DFT results

crystal & symmetry & system & functional & energy of the lowest unoccupied d state above the CBM (G0W0 from r2SCAN) [eV] \\
\hline
Sc6ReO12 & R-3 & start: r²SCAN & spin-polarised G₀W₀@r2SCAN & 0.00 \\